| Compound | Symmetry | Functional | Result |
|---|---|---|---|
| cubic TiNb4Mo3 | Im-3m, No. 229 | DFT (r2SCAN) | unit cell volume 269.0 Å³; number of atoms in the cell 16; volume per atom 16.81 Å³ |
| orthorhombic Pt3Ag | Pmm2, No. 25 | WC | unit cell volume (Z = 1) 62.20 Å³; volume per atom 15.55 Å³ |
| hexagonal Ag2Ta3S6 | P6_3/mmc, No. 194 | DFT (r2SCAN) | unit cell volume (66 atoms) 1275 Å³ |
| β-Na2ThF6 | - | r2SCAN0 | unit cell volume 115.8 Å³; number of formula units Z 1 |